[r2SCAN+U] IrGaFeO₆ [No. 163], at 600 K: lattice thermal conductivity = 3.0 W m-1 K-1, isotope-pure lattice thermal conductivity (LTC) = 3.1 W m-1 K-1, lattice thermal conductivity κ_L for 100 nm grains = 2.5 W m-1 K-1, lattice thermal diffusivity α_L = 0.83 mm²/s, C_V per unit volume = 3.68 MJ/(m³ K), heat-capacity-weighted anharmonic linewidth-to-frequency ratio in percent = 4.0
[r2SCAN meta-GGA] Co₃Mo₂Si [No. 194] (remark: doubtful: two programs disagree under PBEsol): cell length c = 7.342 Å
[r2SCAN meta-GGA] Sr4Pd5As5 [Cmcm]: average net Bader charge per Sr atom = 1.44 e, average net Bader charge per Pd atom = -0.50 e, average net Bader charge per As atom = -0.65 e
[r2SCAN with HSE06 band edges] Sr₂TeF₂ [No. 139], fluorine self-interstitial (Fᵢ): no. of unpaired electrons for defect charge +1 = 0.00, no. of unpaired electrons for defect charge 0 = 1, no. of unpaired electrons for defect charge -1 = 0.00
[r2SCAN meta-GGA] CuPt₂Sc [No. 139]: ⟨V_Bader⟩(Sc) = 9.3 Å^3, ⟨V_Bader⟩(Pt) = 19.9 Å^3, ⟨V_Bader⟩(Cu) = 12.0 Å^3
[r2SCAN with HSE06 band edges] scheelite WCaO₄, chlorine replacing oxygen (Cl_O), in the growth that favours it most (remark: further charges may be stable): energy of formation for net charge +1 with the electron chemical potential at the VBM = -1.37 eV, energy of formation for net charge 0 with the electron chemical potential at the VBM = 2.41 eV
[DFT (PBEsol)] Ti₄Sr₃BaO₁₂ [No. 38]: ΔH_f = -3.26 eV per atom
[HSE06 hybrid DFT] WVGeSi₃ [No. 99], arsenic replacing germanium (As_Ge), 1 in 4: DOS within ~0.4 eV of E_F = 0.244 states/eV per atom
[r2SCAN meta-GGA] AlCo₄Fe (11-2) surface [No. 12]: E_surf = 2.37 J m⁻²
[HSE06 hybrid DFT] ordered CdTe₀.₅S₀.₅ [No. 156]: calculated energy band gap = 0.89 eV
[r2SCAN meta-GGA] Zn₅Cu₄Y₂ [No. 71]: unscreened free-carrier plasma energy ħω_p = 4.30 eV, lowest of the three principal unscreened plasma energies = 3.74 eV, lowest-energy plasmon = 12.68 eV, plasmonic figure of merit −ε′/ε″ at 633 nm = 0.85, solar absorptivity of the opaque material = 32 %, daylight transmission at 10 nm thickness = 34 %
[HSE06 hybrid DFT] Cs3VO(CO3)(O2)2 [Cm]: calculated energy band gap = 4.08 eV